Simulation summary

| formula | space group | functional | result |
|---|---|---|---|
| δ-TiH2 | Fm-3m | DFT-PBEsol | volume of the conventional unit cell (Z = 4) 83.73 Å³ |
| LiCa2Ge6 | Amm2 | DFT (r2SCAN) | volume of the unit cell (18 atoms) 370.8 Å³ |
| rhombohedral InYS2 | R-3m, rhombohedral | PET-MAD-S 1.6 (machine-learned potential) | unit cell volume (hexagonal axes) 309.8 Å³; number of atoms in the cell 12 |
| tetragonal Ag2Ca3Ba | P4mm, tetragonal | PET-OMAD-S (machine-learned potential) | cell volume 192.2 Å³; number of formula units Z 1 |
| orthorhombic SnZnSbP | I212121, orthorhombic | r2SCAN+rVV10 | cell volume (Z = 4) 423.8 Å³; volume per atom 26.49 Å³ |
| RbTl2F8 | C2/m | DFT (r2SCAN) | volume of the conventional unit cell (Z = 2) 321.0 Å³ |
| rhombohedral CdCTe2 | R3m, rhombohedral | rev-vdW-DF2 | volume of the conventional unit cell (hexagonal axes) 289.0 Å³; number of atoms in the cell 12; volume per atom 24.09 Å³ |
| Au4Ga3Bi3 | P3m1 | DFT-PBEsol | volume of the unit cell 229.7 Å³; number of formula units Z 1 |
| rhombohedral Zn3MgS2Te2 | R3m, rhombohedral | hybrid DFT (HSE06) | unit cell volume (hexagonal axes, 24 atoms) 603.3 Å³ |
| orthorhombic AlIrS | Pmn21, orthorhombic | MS2 | unit cell volume (Z = 2) 96.07 Å³; volume per atom 16.01 Å³ |
| rhombohedral Sn2CdAs2 | R-3m, rhombohedral | SevenNet-0 (machine-learned potential) | cell volume (hexagonal axes, Z = 3) 385.8 Å³ |
| fluorite-type CoSi2 | Fm-3m | PW91 | unit cell volume (Z = 4) 156.1 Å³ |
| orthorhombic ZnMg2As2 | Cmc21, orthorhombic | DFT-PBE | unit cell volume 405.6 Å³; number of formula units Z 4; volume per atom 20.28 Å³ |
| tetragonal MgFeHf2 | P4/mmm, tetragonal | DFT-PBEsol | unit cell volume (Z = 1) 74.18 Å³ |
| rhombohedral GaCrB2O6 | R-3, rhombohedral | r2SCAN+U | unit cell volume (hexagonal axes, Z = 3) 258.9 Å³; volume per atom 8.630 Å³ |
| triclinic Zr4HfN | P-1, triclinic | DFT (r2SCAN) | volume of the conventional unit cell 239.3 Å³; number of formula units Z 2; volume per atom 19.94 Å³ |
| orthorhombic BiIn3Ba | Fmm2, orthorhombic | DFT-PBEsol | conventional cell volume 638.4 Å³; number of atoms in the cell 20 |
| Sc2Co3Ga5 | Ibam | DFT (r2SCAN) | unit cell volume 597.6 Å³; number of formula units Z 4 |
| SrGd2F8 | C2/m | DFT (r2SCAN) | volume of the conventional unit cell (Z = 2) 301.6 Å³ |
| trigonal ordered WSe1.25Te0.75 | P3m1, trigonal | PET-MAD-S 1.6+D3(BJ) (machine-learned potential) | volume of the unit cell 268.4 Å³; number of atoms in the cell 12 |
| orthorhombic AlCu4P2 | Pmm2, orthorhombic | r2SCAN+rVV10 | cell volume 92.33 Å³; number of atoms in the cell 7; volume per atom 13.19 Å³ |
| Ti4TaV | C2/m | DFT (r2SCAN) | conventional cell volume 205.6 Å³; number of atoms in the cell 12 |
| Ba3Sr4Ge13 | P21/m | DFT-PBEsol | cell volume (Z = 2) 1039 Å³ |
| cubic Li4Ag3NaS4 | P-43m, cubic | DFT (LDA) | volume of the conventional unit cell 203.5 Å³; number of formula units Z 1 |
| rhombohedral Bi2ZrCa | R-3m, rhombohedral | DFT (LDA) | cell volume V (hexagonal axes) 335.2 Å³; number of atoms in the cell 12 |
| monoclinic WO2F | C2/c, monoclinic | r2SCAN+U | volume of the unit cell (16 atoms) 236.6 Å³ |
| NaCrSi2O6 | C2/c | r2SCAN+D3 | unit cell volume 415.2 Å³; number of atoms in the cell 40 |
| cubic potassium hexafluoronickelate(IV) (K2NiF6) | Fm-3m, cubic | DFT (r2SCAN) | unit-cell volume (36 atoms) 520.0 Å³ |
| Mg2CdZnTe4 | Pmm2 | r2SCAN0 | volume of the conventional unit cell 259.5 Å³; number of formula units Z 1; volume per atom 32.44 Å³ |
| tetragonal PbSn3La4O4 | I4mm, tetragonal | DFT-PBEsol | cell volume V 548.7 Å³; number of atoms in the cell 24 |
| triclinic Cu5BO3Se | P1, triclinic | r2SCAN+rVV10 | unit cell volume (80 atoms) 1054 Å³; volume per atom 13.17 Å³ |
| Ge3C | P3m1 | DFT (r2SCAN) | volume of the conventional unit cell 68.54 Å³; number of atoms in the cell 4 |